Simulation summary

formula & symmetry & functional & result \\
\hline
FeCoNi & Imm2 & MACE-MPA-0 (machine-learned potential) & volume of the conventional unit cell (Z = 2) 67.60 Å³; volume per atom 11.27 Å³ \\
ordered Al$_{0.25}$In$_{0.75}$N & #8 & DFT-LDA & cell volume V (16 atoms) 220.7 Å³ \\